Computed values

1. (001) KTi₂H₂F₁₁ surface [P1̄, No. 2], outermost layer F, subsurface K: r²SCAN azimuthally averaged tensile surface stress 0.1 N/m
2. (110) Ti₈C₂N₃ surface [C2/m, No. 12], outermost layer 2 Ti, subsurface CN: r²SCAN azimuthally averaged tensile surface stress 1.0 N/m
3. (010) CrFeCoGe surface [Imm2, No. 44], outermost layer CrFeCoGe, subsurface CrFeCoGe: r²SCAN azimuthally averaged tensile surface stress 2.0 N/m
4. Ca3Ga2P4 [C2/c], (10-1) surface, ending in Ga over CaP: r²SCAN azimuthally averaged tensile surface stress 0.3 N/m
5. (100) LaAuSe₂ surface [Pbcm, No. 57], outermost layer half a layer of Au, subsurface Se: r²SCAN+rVV10 azimuthally averaged tensile surface stress 0.5 N/m
6. (201̄) Ba₂PtZn₂ surface [C2/m, No. 12], outermost layer Zn, subsurface Ba: r²SCAN azimuthally averaged tensile surface stress 0.5 N/m
7. (101) TaNiB₂ surface [Pnma, No. 62], outermost layer 2 Ni, subsurface 2 B: r²SCAN azimuthally averaged tensile surface stress 3.4 N/m
8. Al5O8 [P63mc], (10-10) surface, ending in half a plane of O over O: r²SCAN azimuthally averaged tensile surface stress 1.3 N/m
9. cubic BaZrO3 [Pm-3m], (110) surface, ending in half a plane of O over BaZrO: r²SCAN azimuthally averaged tensile surface stress 0.1 N/m
10. (101̄1) Mn₃Fe₂Si₃ surface [P6₃/mcm, No. 193], outermost layer Mn, subsurface FeSi: r²SCAN azimuthally averaged tensile surface stress 1.7 N/m
11. (0001) SrAgAs surface [P6₃/mmc, No. 194], outermost layer half a layer of Sr, subsurface AgAs: r²SCAN (remark: The ionisation energy lies outside the usual range, so it may be wrong) azimuthally averaged tensile surface stress -0.1 N/m
12. (112̄0) CoSc₇I₁₂ surface [R3̄, No. 148], outermost layer I, subsurface I, I and Sc: r²SCAN+rVV10 azimuthally averaged tensile surface stress 0.0 N/m
13. (001) YIrGa surface [Pnma, No. 62], outermost layer Y, subsurface Ir: r²SCAN azimuthally averaged tensile surface stress 1.2 N/m
14. (011̄2) Fe₅Si surface [P3̄m1, No. 164], outermost layer Fe₅Si, subsurface Fe₅Si: r²SCAN azimuthally averaged tensile surface stress 2.1 N/m
15. (112) MnFe₂B₄ surface [Immm, No. 71], outermost layer B, subsurface FeB: r²SCAN azimuthally averaged tensile surface stress 3.9 N/m
16. (110) NaEuAsS₄ surface [Ama2, No. 40], outermost layer S, subsurface S and S: r²SCAN azimuthally averaged tensile surface stress 0.7 N/m